Computed values

At the r2SCAN0 level, Ca₇Mg₁₆PtF₄₈ in Cm shows an energy relative to competing phases of 66 meV/atom. At the r2SCAN+rVV10 level, Y₂Co₂Se₅ in Cm shows an energy relative to competing phases of 42 meV/atom and a cohesive energy of the solid of 4.89 eV atom⁻¹. At the r2SCAN+rVV10 level, Cu₂Mo₂S₅ in P1̄ shows an energy relative to competing phases of 29 meV/atom. According to HSEsol, Mg₂₀BeSe₂₀S in P1 has an energy relative to competing phases of 44 meV/atom. According to DFT (r2SCAN), WPd2 in Immm (remark: with spin-orbit coupling) has an energy relative to competing phases of 53 meV/atom. At the r2SCAN+U level, CsLiCu₂Si₄O₁₂ in C2/m shows an energy relative to competing phases of 33 meV/atom.